DFT results

* CePu2I6 in #12: r²SCAN+rVV10 cohesive energy of the solid 3.69 eV per atom, DOS at the Fermi level 0.80 per eV per atom, bare linear specific-heat coefficient γb 17.01 mJ/(mol K²), crystal density 6.47 g/cc, E_form (SOC) -1.357 eV per atom